According to DFT-r2SCAN, V8O [P42/mnm, No. 136] has a unit-cell volume (Z = 2) of 223.0 Å³.
At the PET-OMat-S (machine-learned potential) level, NbRu2Al [Fm-3m, No. 225] shows a cell volume V of 238.0 Å³ and a number of atoms in the cell of 16.